Q: What does r²SCAN+rVV10 give for non-crystalline SiO2-Al2O3-TeO2 (30.2 mol% SiO2 and 11.7 mol% Al2O3, balance TeO2) (remark: a learned potential made the glass)?
A: The electronic dielectric constant is 3.37 and the static dielectric constant is 10.3.

Task: estimate the r²SCAN+rVV10 result for non-crystalline Al2O3-La2O3-Y2O3-TiO2 (28 mol% La2O3, 13.1 mol% TiO2 and 12.1 mol% Y2O3, balance Al2O3) (remark: a learned potential made the glass).
Answer: electronic dielectric constant 3.52 and static dielectric constant 16.7

Q: What does r²SCAN+rVV10 give for non-crystalline Al2O3/B2O3-doped SiO2 (5.4 mol% Al2O3 and 3.3 mol% B2O3) (remark: a learned potential made the glass)?
A: The electronic dielectric constant is 2.18 and the static dielectric constant is 4.03.

Task: estimate the r²SCAN+rVV10 result for non-crystalline Al2O3-doped ZrO2 (24.2 mol% Al2O3) (remark: a learned potential made the glass).
Answer: electronic dielectric constant 4.12 and static dielectric constant 18.8